First-principles data

Lu11Y12ZrO26(O2)11 (P1) | r2SCAN (remark: the magnetic order is undecided) | magnetic moment 1.00 μB per formula unit
CuAu-ordered CuInS<sub>2</sub> (P-4m2) | r2SCAN | total magnetic moment per formula unit 0.00 μB
Y2FeN3 (Immm) | r2SCAN | total magnetic moment 0.00 μB/formula unit
MgCuAs (Pnma) | HSEsol | net magnetic moment 0.00 μB per formula unit
CuAu-ordered CuAlSe<sub>2</sub> | r²SCAN+rVV10 | magnetic moment 0.00 μB/formula unit
Sc<sub>6</sub>Se<sub>5</sub> (R3m) | r2SCAN (remark: the magnetic order is undecided) | total spin moment 0.41 μB per formula unit
ZnSiCl (P-3m1) | r²SCAN+rVV10 | total spin moment 0.00 μB/formula unit
Co<sub>2</sub>AgNi<sub>5</sub> (P2) | BLYP (remark: another spin order may be lower) | magnetic moment 6.28 μB per formula unit